Computed values

At the TM level, Co2Cu4Al (space group C2/m) (remark: doubtful: it includes the strain energy of another functional's geometry) shows a formation energy from the elements of -0.02 eV/atom.

According to SevenNet-l3i5 (machine-learned potential), ZnCo<sub>2</sub>Ge<sub>2</sub> (space group P-3m1) has a formation energy from the elements of -0.19 eV/atom.

At the HSE06 level, ZnGa4ON4 (space group Imm2) shows a formation energy from the elements of -0.70 eV/atom.

According to r²SCAN, WZrNiN<sub>4</sub> (space group P2/c) has a formation energy from the elements of -0.69 eV/atom.

According to r²SCAN, K3CaHP2O8 (space group C2/m) has a formation energy from the elements of -2.55 eV/atom.

At the RPA@r2SCAN level, CdLiKO<sub>2</sub> (space group P3m1) shows a formation energy from the elements of -1.50 eV/atom.

According to r²SCAN, CaAu2Sb (space group Fm-3m) has a formation energy from the elements of -0.53 eV/atom.

According to r²SCAN, LaHfO2N (space group I212121) has a formation energy from the elements of -3.11 eV/atom.